Computed values

K₂Pb(OH)₆ (R-3), hole-type charge carriers / HSE06 + SOC / peak thermoelectric power factor per relaxation time at 300 K: 24 ×10¹⁰ W/(m K² s) / peak thermoelectric power factor per relaxation time at 600 K: 28 ×10¹⁰ W/(m K² s) / peak thermoelectric power factor per relaxation time at 900 K: 28 ×10¹⁰ W/(m K² s)
LaAgTeS (R-3m), hole-type charge carriers / HSE06 + SOC / (S²σ/τ)_max at T = 600 K subject to abs(S) ≥ 100 μV/K: 9.1 ×10¹⁰ W/(m K² s)
BiScV2O8 (P-3m1), holes / r2SCAN + SOC / peak thermoelectric power factor per relaxation time at 300 K: 17 ×10¹⁰ W/(m K² s) / peak thermoelectric power factor per relaxation time at 600 K: 34 ×10¹⁰ W/(m K² s) / peak thermoelectric power factor per relaxation time at 900 K: 44 ×10¹⁰ W/(m K² s)
PbCdOCl2 (P21/c), electrons / HSE06 + SOC / peak thermoelectric power factor per relaxation time at 300 K: 6.5 ×10¹⁰ W/(m K² s) / peak thermoelectric power factor per relaxation time at 600 K: 14 ×10¹⁰ W/(m K² s) / peak thermoelectric power factor per relaxation time at 900 K: 18 ×10¹⁰ W/(m K² s)